First-principles data

tetragonal GeSi$_{5}$C$_{6}$ (space group #115) by PET-OMat-S (machine-learned potential) => volume of the conventional unit cell 128.9 Å³, number of formula units Z 1, volume per atom 10.75 Å³
hexagonal AlAuNb (space group #194) by r²SCAN+rVV10 => volume of the conventional unit cell 99.36 Å³, number of atoms in the cell 6